Calculated properties

compound	symmetry	case	method	result
Np(BH4)4	P42/nmc	-	r2SCAN+rVV10	Np 6d orbital occupancy per atom 2.3; DOS-weighted average of E − E_VBM over occupied Np 6d states -3.76 eV; Np 5f orbital occupancy per atom 3.8; DOS-weighted average of E − E_VBM over occupied Np 5f states -0.46 eV; B 2p orbital occupancy per atom 2.5; DOS-weighted average of E − E_VBM over occupied B 2p states -2.25 eV
NaCu5V2S8	P-42m	-	r²SCAN	density 3.29 g/cm³; energy above the lowest-energy combination of other phases 8 meV/atom; cohesive energy per atom 4.14 eV atom⁻¹
MoAl	Pmma	on the lattice of MoPt	rVV10	DOS within ~0.2 eV of E_F 0.623 states/eV per atom; mean magnitude of the group velocity on the Fermi surface 5.042 10⁵ m/s
hexagonal MoS2(0001)/Cu3VS4(110) heterojunction	-	-	r2SCAN+rVV10 with HSE06 band edges	valence band offset (MoS2 relative to Cu3VS4) -0.454 eV; conduction band offset (MoS2 relative to Cu3VS4) -1.01 eV
ZrSiAs	Pnma	-	r²SCAN	As-site V_zz -9.62 ×10²¹ V/m²; EFG asymmetry parameter η at the As site 0.82; magnitude of C_Q(As) 72.4 MHz; max. NQR freq. (As) 40.0 MHz
tetragonal Ni5Zn2GaB2	P4/mbm, No. 127	-	r²SCAN	Ni 3d orbital occupancy per atom 8.9; centre of gravity of the occupied Ni 3d states with respect to the Fermi energy -2.49 eV; Zn 3d orbital occupancy per atom 10; centre of gravity of the occupied Zn 3d states with respect to the Fermi energy -7.68 eV; Ga 4s orbital occupancy per atom 1.2; centre of gravity of the occupied Ga 4s states with respect to the Fermi energy -7.79 eV
monoclinic LiNb3O8	P21/c, No. 14	-	r²SCAN	energy separation between the two highest valence bands 0.00 eV
CuMgSi4O10	P4/ncc	-	r2SCAN+U	energy above the convex hull 55 meV/atom; density 3.17 g/cm³